Computed values

BaCa2LaTe4 in P2/m was studied in r2SCAN+rVV10 (remark: metallic, and in good metals electrons carry most of the heat), where its bulk over shear modulus equals 1.75, its longitudinal sound speed equals 3.82 km/s, its transverse sound speed equals 2.17 km/s, its mean sound speed equals 2.42 km/s, its Debye temperature equals 221 K and its minimum lattice thermal conductivity equals 0.43 W/(m K). MnCo5 in Cmmm was studied in DFT-PBEsol, where its volume equals 10.5 Å³ per atom. Within SCAN, CoNi<sub>3</sub>Si<sub>8</sub> in Pm-3m (-1.5% uniaxial strain along [110]) is found to have a calculated band gap of 0.00 eV. Holes in BaIn<sub>2</sub>P<sub>2</sub> in P2<sub>1</sub>/m was studied in HSE06 + SOC, where its Seebeck coefficient at 900 K (doping 1e+18 per cm³) equals 542 μV/K, its Seebeck coefficient at 900 K (doping 1e+19 per cm³) equals 414 μV/K, its Seebeck coefficient at 900 K (doping 1e+20 per cm³) equals 223 μV/K and its Seebeck coefficient at 900 K (doping 1e+21 per cm³) equals 66 μV/K. Holes in Ba<sub>2</sub>F<sub>6</sub>Pd in Cmce was studied in HSE06 + SOC (remark: The holes are so heavy that they may hop rather than move in bands, which the calculation assumes), where its Seebeck coefficient at 600 K (doping 1e+18 per cm³) equals 806 μV/K, its Seebeck coefficient at 600 K (doping 1e+19 per cm³) equals 608 μV/K, its Seebeck coefficient at 600 K (doping 1e+20 per cm³) equals 409 μV/K and its Seebeck coefficient at 600 K (doping 1e+21 per cm³) equals 204 μV/K. Within r2SCAN+rVV10 shifted to the HSE06 gap, Ag<sub>2</sub>GeIn<sub>2</sub>Se<sub>6</sub> in Cc is found to have a calculated onset above band gap of 0.29 eV, an onset of direct absorption at 10 per μm of 2.83 eV, a direct absorption at 589 nm of 3.2 per μm and an efficiency of an ideal solar cell 0.5 μm thick by direct absorption of 23.7 %. The (01-12) surface of K2BaO2 in P-3m1 was studied in DFT-r2SCAN, where its surface semilocal ionisation energy equals 2.65 eV and its surface semilocal electron affinity equals -0.10 eV. Within r2SCAN+rVV10 with HSE06 band edges, TiO<sub>2</sub>(101) [I4<sub>1</sub>/amd] covered by NiTe<sub>2</sub>(0001) (remark: this method failed a lab check: a barrier's change between two metals on one substrate) is found to have an electron barrier of 0.26 eV and a hole barrier of 3.33 eV. Ba<sub>2</sub>Pd<sub>5</sub>Pt<sub>5</sub> in Pmmm was studied in DFT-r2SCAN, where its mean Bader charge (Ba) equals 1.34 e, its mean Bader charge (Pd) equals -0.13 e and its mean Bader charge (Pt) equals -0.41 e. Na3Ba2USe6 in C2/m was studied in DFT-HSE06, where its calculated band gap equals 2.13 eV. Within DFT-r2SCAN, BaF<sub>4</sub>Pd in I4/mcm is found to have a strongest infrared line of 480 cm-1, a strongest infrared line's intensity of 422 km/mol, a total infrared intensity of 1254 km/mol and a highest polar longitudinal frequency of 557 cm-1. Within r2SCAN+rVV10, EuYb2SbI3 in P4/mmm, no. 123 is found to have a sizes of spin moments (with spin-orbit coupling, Eu) of 6.86 μB and a net spin moment (with spin-orbit coupling) of 7.01 μB per formula unit. HfO<sub>4</sub>V in I4<sub>1</sub>md was studied in r2SCAN+U, where its log moment slope with log volume equals 0.89 and its hydrostatic bulk modulus equals 172 GPa. Within DFT-HSE06, C<sub>4</sub>CrV<sub>3</sub> in P4/mmm is found to have a density of states within about 0.2 eV of the Fermi level of 0.447 states/eV per atom, a shear modulus (Hill average) of 239.2 GPa, a Young's modulus (Hill average) of 585.1 GPa, an elastic constant C11 of 679.5 GPa, an elastic constant C12 of 210.0 GPa and an elastic constant C13 of 163.8 GPa. BiCaO<sub>6</sub>Ru in P-31c was studied in r2SCAN and HSE06, where its static dielectric constant equals 16.9. Within DFT-r2SCAN, FePd<sub>7</sub> in I4/mmm is found to have a largest atomic moment of 3.58 μB, a magnetisation of 0.57 T, a size of the spin polarisation at Fermi level of 59 % and a lead of parallel spins over the best other order of 47 meV per magnetic atom. Within SevenNet-0 (machine-learned potential), P<sub>2</sub>ScTi in P4/mmm (remark: without LO-TO splitting) is found to have a highest zone-center phonon of 334 cm⁻¹. Within DFT-r2SCAN, BaF<sub>11</sub>Sn<sub>2</sub> in Cmmm is found to have a formation energy of -2.81 eV per atom. As<sub>2</sub>CrK<sub>2</sub>O<sub>8</sub> in Pba2 was studied in DFT-r2SCAN, where its largest spin moment on one atom equals 2.000 μB. AmO<sub>12</sub>Y<sub>6</sub> in R-3 was studied in DFT-r2SCAN, where its sizes of spin moments (with spin-orbit coupling, Am) equals 3.01 μB and its net spin moment (with spin-orbit coupling) equals 2.86 μB per formula unit. Ba<sub>2</sub>MgP<sub>2</sub> in Cmc2<sub>1</sub> was studied in r2SCAN+rVV10 shifted to the HSE06 gap, where its calculated onset above band gap equals 0.27 eV, its onset of direct absorption at 10 per μm equals 2.46 eV, its direct absorption at 589 nm equals 2.8 per μm and its efficiency of an ideal solar cell 0.5 μm thick by direct absorption equals 20.3 %. The (120) surface of Ba(OH)2·H2O in Pmc21 (ending in H over H and Ba, from the bulk band edges) was studied in r2SCAN+rVV10, where its surface ionization energy equals 5.19 eV. Ge_C in Mn3SnC (manganese tin carbide) in Pm-3m, no. 221 (site fraction 1/8) was studied in DFT-r2SCAN, where its density of states within about 0.4 eV of the Fermi level equals 0.564 states/eV per atom, its spin polarisation near the Fermi level equals -33.53 % and its largest spin moment on one atom equals 3.591 μB. Ag<sub>i</sub> in non-crystalline Nb–O (28.6 at.% Nb and 71.4 at.% O) (mean over sites) was studied in DFT-HSE06 (remark: this method failed its lab check; a learned potential made the glass; the carrier often lies away from the defect), where its transition level above valence band (+1/0) equals 3.94 eV, its transition level below conduction band (+1/0) equals 0.37 eV, its transition level above valence band (0/-1) equals 4.00 eV, its transition level below conduction band (0/-1) equals 0.31 eV, its transition level above valence band (+1/-1) equals 3.97 eV and its transition level below conduction band (+1/-1) equals 0.34 eV. Within vdW-DF-cx, BrOY in P4/nmm (remark: doubtful: it relaxed to a cell whose proportions differ from the given one's by over 8%) is found to have an electron effective mass of 0.71 electron masses. Within r2SCAN+rVV10, Ba<sub>2</sub>Bi<sub>2</sub>Sr in P-3m1 is found to have an elastic constant (C11) of 44.3 GPa, an elastic constant (C12) of 24.7 GPa, an elastic constant (C13) of 17.1 GPa, an elastic constant (C33) of 41.2 GPa, an elastic constant (C44) of 14.8 GPa and an elastic constant (C14) of -4.7 GPa. Within DFT-r2SCAN, the (041) surface of Mg2Pd5Sn in Pbam is found to have a work function of 4.47 eV. CoGe<sub>2</sub>Tm in Cmcm was studied in DFT-r2SCAN, where its colour CIELAB (L*) equals 69, its colour CIELAB (a*) equals 5, its colour CIELAB (b*) equals -3 and its colour CIELAB (C*) equals 5. Within DFT-HSE06, Ba<sub>2</sub>Bi<sub>2</sub>CaSr in P-4m2 is found to have a calculated band gap of 0.00 eV. GeMnYb in P-62m was studied in DFT-r2SCAN, where its states at the Fermi level per eV per atom of its element (Yb 5d) equals 0.18, its states at the Fermi level per eV per atom of its element (Yb 4f) equals 2.56, its states at the Fermi level per eV per atom of its element (Mn 3d) equals 0.24, its states at the Fermi level per eV per atom of its element (Ge 4s) equals 0.004 and its states at the Fermi level per eV per atom of its element (Ge 4p) equals 0.14. S<sub>4</sub>Sn<sub>3</sub>Zn in Pm-3m was studied in DFT-r2SCAN, where its volume equals 22.4 Å³ per atom. Ac<sub>2</sub>Cl<sub>2</sub>Ge in P-3m1 was studied in r2SCAN+rVV10, where its electron effective mass equals 0.40 electron masses.